DFT results

When the (20-21) face of SrMn2Sb2 in P-3m1, No. 164 (terminated by a half layer of Sr, with Mn beneath) is calculated with r²SCAN+rVV10, the site-projected magnetic moment of the outermost Mn atoms is 4.18 μB.
We ran r²SCAN+rVV10 on InTeS2 in R-3m, No. 166 and found that its nearest-neighbour In–S distance is 2.61 Å and its nearest-neighbour Te–S distance is 2.62 Å.
When La8Rh5Cu in I-4, No. 82 is calculated with DFT (r2SCAN), the DOS at the Fermi level is 0.27 per eV per atom.
We ran r²SCAN with spin–orbit coupling on hole carriers in Y2VO4(AsO4) in I-4m2, No. 119 and found that its largest ratio of power factor to scattering time at 300 K is 16 ×10¹⁰ W/(m K² s), its largest ratio of power factor to scattering time at 600 K is 40 ×10¹⁰ W/(m K² s) and its largest ratio of power factor to scattering time at 900 K is 52 ×10¹⁰ W/(m K² s).
We ran r²SCAN with spin–orbit coupling on AgCuIn2Te4 in I-4, No. 82 (remark: The undoped crystal's own electrons and holes change the coefficient by 10 μV/K or more up to 10¹⁸ per cm³ at 600 K and up to 10¹⁹ at 900 K, and the second set's often at heavier doping and lower temperature too. Those values, of which some even have their sign reversed, hang on the gap, and on giving electrons and holes the same relaxation time. r2SCAN usually makes a gap too narrow. HSE06 gives these bands a gap of 0.75 eV) and found that its Seebeck tensor component Saa at 300 K without doping is -394 μV K⁻¹, its Seebeck tensor component Saa at 600 K without doping is -193 μV K⁻¹, its Seebeck tensor component Saa at 900 K without doping is -138 μV K⁻¹, its Seebeck coefficient along c at zero doping and T = 300 K is -381 μV K⁻¹, its Seebeck coefficient along c at zero doping and T = 600 K is -180 μV K⁻¹ and its Seebeck coefficient along c at zero doping and T = 900 K is -113 μV K⁻¹.
When C16H11BrO in P2_1/c, No. 14 is calculated with HSE06+D3, the length of lattice vector a is 9.143 Å, the unit cell dimension c is 17.61 Å, the crystal density is 1.615 g cm⁻³, the average nearest-neighbor distance is 1.176 Å, the β angle of the conventional unit cell is 110.8 degrees and the shortest H nearest-neighbour distance is 1.081 Å.
When InGa2AlSb2As2 in Amm2, No. 38 is calculated with DFT-PBEsol, the VRH shear modulus G is 29.44 GPa, the Hill Young's modulus EH is 75.08 GPa, the frequency of the highest optical mode at Γ in the computed cell is 325.1 1/cm, the E_mix (ref. InGa2AlSb4 and InGa2AlAs4, both Amm2) is 29.11 meV per atom, the isotropic Poisson ratio (VRH) is 0.275 and the empirical Vickers hardness estimate is 4.446 GPa.
When TiGeO4 in P-42_1m, No. 113 (2/2 SL) is calculated with hybrid DFT (HSE06), the computed bandgap energy is 3.29 eV.
When Nb2NiAs in P2_1/m, No. 11 is calculated with DFT-PBEsol, the elastic-constant Debye temperature TD is 442.8 K.
We ran DFT (r2SCAN) on SrCuScS3 in P2_1/m, No. 11 and found that its energy above the convex hull is 16 meV per atom, its energy of cohesion is 4.94 eV/atom and its crystal density is 3.88 g cm⁻³.
We ran DFT (r2SCAN) on Nb3P2 in Pnma and found that its bare Drude plasma energy is 3.06 eV, its lowest unscreened intraband plasma energy over electric-field directions is 3.00 eV, its lowest plasmon energy is 20.89 eV, its absorptance averaged over the solar spectrum in the opaque limit is 42 %, its fraction of daylight transmitted by a 10-nm-thick film is 21 % and its width of the hyperbolic region is 0.00 eV.
We ran hybrid DFT (HSE06) on SrAgGe2O6 in C2/c and found that its computed bandgap energy is 1.97 eV.
When the (111) face of PdGaSn in F-43m, No. 216 is calculated with DFT (r2SCAN), the E_surf is 0.78 J/m².
We ran GFN1-xTB (tight binding) on Be3MgSeTe3 in R3m, No. 160 (-2.4% [0001] uniaxial strain, lateral dimensions fixed) and found that its softest optical mode frequency at q = 0 (negative if unstable) is 47.07 1/cm.
When La2NiPd3As4 in C222, No. 21 is calculated with HISS+SOC, the V/N is 18.6 Å3/atom.
When V2Pt3 in Immm is calculated with DFT-PBEsol, the formation energy from the elements is -0.56 eV/atom.